When ScVRh2Sb2 (Pmn2_1) is calculated with DFT (r2SCAN), the mean Bader basin volume (Sc) is 11.1 Å³, the mean Bader basin volume (V) is 11.6 Å³, the mean Bader basin volume (Rh) is 21.5 Å³ and the mean Bader basin volume (Sb) is 25.0 Å³.